Computed values

Fr2KRhF6 (No. 225)
functional: r²SCAN shifted to the HSE06 gap
E_onset (direct absorption, α = 10/μm): 7.75 eV
direct contribution to the absorption coefficient at 589 nm: 0.00 per μm
ideal solar cell efficiency for a 0.5 μm thick absorber with direct absorption only: 0.0 %

Pd7AuGa2 (No. 139)
functional: r²SCAN
average Bader charge of Pd: -0.17 e
average Bader charge of Au: -0.17 e
average Bader charge of Ga: 0.68 e

Cd2Sn2AsP3 (No. 5)
functional: r²SCAN+rVV10
ratio of bulk modulus to shear modulus: 2.19
longitudinal sound velocity: 4.54 km/s
shear wave velocity: 2.42 km/s
mean sound speed: 2.70 km/s
Debye temperature: 272 K
minimum lattice thermal conductivity: 0.60 W/mK

Ba6AgIn3 (No. 11)
functional: r²SCAN
Ag-site Vzz: 5.09 ×10²¹ V/m²
EFG asymmetry parameter η at the Ag site: 0.57

CaMnSi2O6 (No. 15)
functional: r²SCAN+U
total magnetic moment per atom: 0.0 μB per atom

Hf4SiC2Sb (No. 187)
functional: r²SCAN
average Bader volume of Hf: 13.2 Å3
average Bader volume of Si: 22.9 Å3
average Bader volume of C: 14.2 Å3
average Bader volume of Sb: 26.7 Å3

wurtzite ZnO (No. 186), interstitial H next to Cu incorporated on the Zn sublattice
functional: HSE
transition level ε(0/+1) measured from the VBM: 1.70 eV
transition level ε(0/+1) measured down from the CBM: 0.83 eV

Rb2Li2PuO6 (R-3m)
functional: r²SCAN
electron DOS mass mde: 24 mₑ
effective density of states in the conduction band at 300 K: 2.9e+21 per cm³
gap to the next-higher conduction band in the same spin channel: 1.05 eV
energy offset to the CBM of the other spin channel: 0.12 eV
mh: 5.8 mₑ
mh* (DOS): 8.4 mₑ